Computed values

We ran r2SCAN+rVV10 on Tm(OH)$_{2}$Cl in Pnma (evaluated at temperature T = 300 K) and found that its b-axis lattice thermal conductivity is 9.1 W/mK and its phonon thermal conductivity parallel to c is 5.2 W/mK.

When La$_{3}$MnFeS$_{7}$ in P6$_{3}$ (evaluated at temperature T = 600 K) is calculated with r2SCAN, the κ$_{ph}$ ∥ a is 0.87 W/mK, the b-axis lattice thermal conductivity is 0.87 W/mK and the phonon thermal conductivity parallel to c is 1.1 W/mK.

When Ba$_{3}$InSe$_{4}$Br in I4/mcm (evaluated at temperature T = 300 K) is calculated with r2SCAN+rVV10, the κ$_{ph}$ ∥ a is 0.52 W/mK, the b-axis lattice thermal conductivity is 0.52 W/mK and the phonon thermal conductivity parallel to c is 0.53 W/mK.

When YGe$_{3}$ in Cmcm (evaluated at temperature T = 300 K) is calculated with r2SCAN (remark: metallic, and in good metals electrons carry most of the heat; the lattice part leaves out scattering by electrons, so may be too high), the κ$_{lat}$ is 2.0 W/mK, the lattice thermal conductivity without isotope scattering is 2.0 W/mK, the phonon thermal conductivity for a grain size of 100 nm is 1.6 W/mK, the phonon thermal diffusivity is 1.0 mm²/s, the C$_{V}$/V is 1.92 MJ/(m³ K) and the mode-heat-capacity-weighted average anharmonic linewidth as a percentage of frequency is 3.6.

We ran r2SCAN on Ti$_{5}$Te$_{4}$ in I4/m (evaluated at temperature T = 600 K) (remark: These force constants put the top of the spectrum at 262 cm⁻¹, where frozen waves give 276, so the fit is doubtful) and found that its κ$_{ph}$ ∥ a is 1.4 W/mK, its b-axis lattice thermal conductivity is 1.4 W/mK and its phonon thermal conductivity parallel to c is 1.6 W/mK.

When TbB$_{3}$O$_{6}$ in Pbcn (evaluated at temperature T = 300 K) is calculated with r2SCAN, the κ$_{ph}$ ∥ a is 3.5 W/mK, the b-axis lattice thermal conductivity is 4.7 W/mK and the phonon thermal conductivity parallel to c is 8.8 W/mK.

When BaGe$_{4}$O$_{9}$ in P321 (evaluated at temperature T = 300 K) is calculated with r2SCAN, the κ$_{lat}$ is 3.5 W/mK, the lattice thermal conductivity without isotope scattering is 3.5 W/mK, the phonon thermal conductivity for a grain size of 100 nm is 2.7 W/mK, the phonon thermal diffusivity is 1.6 mm²/s, the C$_{V}$/V is 2.23 MJ/(m³ K) and the mode-heat-capacity-weighted average anharmonic linewidth as a percentage of frequency is 1.3.

When titanite-type CaGe2O5 in C2/c (at 300 K) is calculated with r2SCAN, the κ$_{lat}$ is 7.1 W/mK, the lattice thermal conductivity without isotope scattering is 7.1 W/mK, the phonon thermal conductivity for a grain size of 100 nm is 5.1 W/mK, the phonon thermal diffusivity is 2.7 mm²/s, the C$_{V}$/V is 2.65 MJ/(m³ K) and the mode-heat-capacity-weighted average anharmonic linewidth as a percentage of frequency is 2.0.

We ran r2SCAN+U on CaY$_{3}$Mn$_{4}$O$_{12}$ in Pm (evaluated at temperature T = 300 K) (remark: metallic, and in good metals electrons carry most of the heat; the lattice part leaves out scattering by electrons, so may be too high) and found that its κ$_{ph}$ ∥ a is 4.8 W/mK, its b-axis lattice thermal conductivity is 5.3 W/mK and its phonon thermal conductivity parallel to c is 4.4 W/mK.

We ran r2SCAN on Cs$_{3}$AuSi$_{4}$ in Pmmn (evaluated at temperature T = 300 K) and found that its κ$_{ph}$ ∥ a is 0.50 W/mK, its b-axis lattice thermal conductivity is 0.35 W/mK and its phonon thermal conductivity parallel to c is 0.75 W/mK.

When PtSnF$_{6}$ in C2/m (evaluated at temperature T = 300 K) is calculated with r2SCAN+rVV10, the κ$_{ph}$ ∥ a is 1.3 W/mK, the b-axis lattice thermal conductivity is 3.6 W/mK and the phonon thermal conductivity parallel to c is 2.9 W/mK.

We ran r2SCAN on Mg$_{3}$CdO$_{4}$ in Pmmm (evaluated at temperature T = 600 K) and found that its κ$_{lat}$ is 4.1 W/mK, its lattice thermal conductivity without isotope scattering is 4.1 W/mK, its phonon thermal conductivity for a grain size of 100 nm is 3.2 W/mK, its phonon thermal diffusivity is 1.1 mm²/s, its C$_{V}$/V is 3.75 MJ/(m³ K) and its mode-heat-capacity-weighted average anharmonic linewidth as a percentage of frequency is 7.3.

We ran r2SCAN on Li$_{2}$SiF$_{6}$ in P321 (evaluated at temperature T = 300 K) and found that its κ$_{ph}$ ∥ a is 2.9 W/mK, its b-axis lattice thermal conductivity is 2.9 W/mK and its phonon thermal conductivity parallel to c is 2.8 W/mK.

We ran r2SCAN+U on tavorite LiFe(PO$_{4}$)(OH) (evaluated at temperature T = 300 K) and found that its κ$_{ph}$ ∥ a is 5.7 W/mK, its b-axis lattice thermal conductivity is 6.7 W/mK and its phonon thermal conductivity parallel to c is 5.5 W/mK.

When Sr$_{2}$ZnAsN in P2$_{1}$/m (evaluated at temperature T = 300 K) is calculated with r2SCAN, the κ$_{lat}$ is 3.8 W/mK, the lattice thermal conductivity without isotope scattering is 3.8 W/mK, the phonon thermal conductivity for a grain size of 100 nm is 2.7 W/mK, the phonon thermal diffusivity is 2.2 mm²/s, the C$_{V}$/V is 1.68 MJ/(m³ K) and the mode-heat-capacity-weighted average anharmonic linewidth as a percentage of frequency is 1.6.

When Na$_{4}$HgAs$_{2}$ in R$\bar{3}$m (evaluated at temperature T = 300 K) is calculated with r2SCAN+rVV10, the κ$_{ph}$ ∥ a is 2.0 W/mK, the b-axis lattice thermal conductivity is 2.0 W/mK and the phonon thermal conductivity parallel to c is 1.7 W/mK.

When PdGaTeO$_{6}$ in C2/c (evaluated at temperature T = 300 K) is calculated with r2SCAN, the κ$_{ph}$ ∥ a is 14 W/mK, the b-axis lattice thermal conductivity is 14 W/mK and the phonon thermal conductivity parallel to c is 11 W/mK.

When ThSiO4 in I41/amd (at 300 K) is calculated with r2SCAN, the κ$_{ph}$ ∥ a is 14 W/mK, the b-axis lattice thermal conductivity is 14 W/mK and the phonon thermal conductivity parallel to c is 18 W/mK.

We ran r2SCAN on ThAg2P2 in P-3m1 (at 600 K) and found that its κ$_{ph}$ ∥ a is 1.3 W/mK, its b-axis lattice thermal conductivity is 1.3 W/mK and its phonon thermal conductivity parallel to c is 0.99 W/mK.

We ran r2SCAN+rVV10 on Sr$_{2}$ZnBiSb in Cmc2$_{1}$ (evaluated at temperature T = 300 K) and found that its κ$_{lat}$ is 1.1 W/mK, its lattice thermal conductivity without isotope scattering is 1.1 W/mK, its phonon thermal conductivity for a grain size of 100 nm is 0.88 W/mK, its phonon thermal diffusivity is 0.91 mm²/s, its C$_{V}$/V is 1.25 MJ/(m³ K) and its mode-heat-capacity-weighted average anharmonic linewidth as a percentage of frequency is 2.9.

In the lab, Bi2TeSe2 (R-3m) shows a thermal conductivity of 1.45 W/(m K) (total, n-type). We ran r2SCAN+rVV10 on Bi2TeSe2 in R3m (at 300 K) and found that its κ$_{lat}$ is 1.7 W/mK, its lattice thermal conductivity without isotope scattering is 1.7 W/mK, its phonon thermal conductivity for a grain size of 100 nm is 1.1 W/mK, its phonon thermal diffusivity is 1.3 mm²/s, its C$_{V}$/V is 1.31 MJ/(m³ K) and its mode-heat-capacity-weighted average anharmonic linewidth as a percentage of frequency is 3.6.

When NaNd$_{2}$OsO$_{6}$ in P2$_{1}$/c (evaluated at temperature T = 600 K) is calculated with r2SCAN, the κ$_{lat}$ is 1.7 W/mK, the lattice thermal conductivity without isotope scattering is 1.7 W/mK, the phonon thermal conductivity for a grain size of 100 nm is 1.5 W/mK, the phonon thermal diffusivity is 0.58 mm²/s, the C$_{V}$/V is 2.99 MJ/(m³ K) and the mode-heat-capacity-weighted average anharmonic linewidth as a percentage of frequency is 6.3.

We ran r2SCAN+rVV10 on Sr4SnTe5 in I4 (at 300 K) and found that its κ$_{lat}$ is 3.1 W/mK, its lattice thermal conductivity without isotope scattering is 3.1 W/mK, its phonon thermal conductivity for a grain size of 100 nm is 2.3 W/mK, its phonon thermal diffusivity is 2.7 mm²/s, its C$_{V}$/V is 1.12 MJ/(m³ K) and its mode-heat-capacity-weighted average anharmonic linewidth as a percentage of frequency is 1.8.

We ran r2SCAN on Sr$_{3}$HoRhO$_{6}$ in R$\bar{3}$c (evaluated at temperature T = 300 K) and found that its κ$_{ph}$ ∥ a is 4.3 W/mK, its b-axis lattice thermal conductivity is 4.3 W/mK and its phonon thermal conductivity parallel to c is 7.7 W/mK.